Calculated properties

| Formula | Symmetry | Method | Result |
|---|---|---|---|
| B$_2$S$_2$Te | R$\bar{3}$m | r2SCAN+rVV10 | conventional cell volume (hexagonal axes, 15 atoms) 268.2 Å³ |
| intermetallic Mn$_2$Au$_8$Ga | C2/m | DFT-r2SCAN | cell volume 373.8 Å³; number of atoms in the cell 22 |
| SnMoN | Pmc21 | r2SCAN+rVV10 | volume of the conventional unit cell 1204 Å³; number of atoms in the cell 78; volume per atom 15.44 Å³ |
| Be2ThSe4 | Cccm | DFT-r2SCAN | unit cell volume (28 atoms) 609.3 Å³ |
| tin tetrafluoride | I4/mmm | PET-OMat (a learned potential that was trained on PBE), at its own relaxed structure and not DFT's | conventional cell volume (10 atoms) 148.7 Å³; volume per atom 14.87 Å³ |
| Hf$_2$SSe$_5$Zr | P3m1 | HSE06+D3(BJ) | unit cell volume 209.6 Å³; number of atoms in the cell 9 |
| In$_4$NSb$_3$ | P$\bar{4}$m2 | DFT (LDA) | unit-cell volume 224.3 Å³; number of formula units Z 1 |
| Cd3SSeTe | Cm | DFT-r2SCAN | unit cell volume 354.8 Å³; number of formula units Z 2 |
| copper silver tantalum selenide CuAg$_2$TaSe$_4$ | P$\bar{4}$2m | PET-OMat-S (machine-learned potential) | unit cell volume (8 atoms) 224.2 Å³; volume per atom 28.03 Å³ |
| cadmium mercury telluride Cd$_3$HgTe$_4$ | R3m | PET-MAD-S 1.6 (machine-learned potential) | conventional cell volume (hexagonal axes, 24 atoms) 846.6 Å³ |
| WP | P-6m2 | PET-MAD-S 1.6 (machine-learned potential) | unit cell volume (Z = 1) 29.03 Å³ |
| intermetallic YHf$_3$Ir$_2$ | Fd$\bar{3}$m | DFT-r2SCAN | unit cell volume (Z = 16) 2010 Å³ |
| intermetallic Sc$_2$PtGa | Fm$\bar{3}$m | DFT-PBE | cell volume V (16 atoms) 297.1 Å³ |
| lanthanum yttrium niobium oxide LaYNb$_2$O$_8$ | C2 | DFT-PBEsol | unit cell volume (24 atoms) 307.3 Å³ |
| Br$_3$Ca$_3$P | Pm$\bar{3}$m | DFT (LDA) | unit cell volume (7 atoms) 186.3 Å³ |
| BiVN2F2 | Cmmm | MACE-MPA-0 (machine-learned potential) | unit-cell volume (12 atoms) 174.7 Å³ |
| tantalum rhenium oxide Ta$_3$Re$_3$O | Fd$\bar{3}$m | DFT-r2SCAN | unit cell volume (112 atoms) 1669 Å³; volume per atom 14.90 Å³ |
| AsBiSeTe$_2$ | R3m | PET-OMat-S+D3(BJ) (machine-learned potential) | volume of the conventional unit cell (hexagonal axes) 428.6 Å³; number of formula units Z 3; volume per atom 28.58 Å³ |
| Fe5Ni6Al | Immm | EAM (force field) | volume of the unit cell (Z = 2) 279.7 Å³; volume per atom 11.66 Å³ |
| zirconium molybdenum nitride ZrMo$_2$N | P4/nmm | DFT-r2SCAN | volume of the unit cell (Z = 2) 112.0 Å³ |
| intermetallic LiVPtCd | F$\bar{4}$3m | HSE12+SOC | conventional cell volume 236.9 Å³; number of formula units Z 4 |
| sodium lithium copper fluoride NaLiCuF$_6$ | P$\bar{3}$1m | DFT-PBEsol | unit cell volume (Z = 2) 219.7 Å³ |
| BaBiIO$_2$ | I4mm | PET-OMat-S (machine-learned potential) | unit cell volume (10 atoms) 255.6 Å³ |
| NNbO$_3$Zr | P$\bar{1}$ | DFT-r2SCAN | cell volume (24 atoms) 270.5 Å³ |